Computed values

| Formula | Symmetry | Functional | Remark | Direction-averaged optical dielectric constant | Polarization-averaged long-wavelength refractive index |
|---|---|---|---|---|---|
| ScCoH6 | R-3m | DFT (PBEsol) | doubtful | 13.44 | 3.667 |